{"formula": "AlBP2", "sg": "P3m1", "xc": "PET-OMat-S (machine-learned potential)", "volume [Å³ per atom]": 16}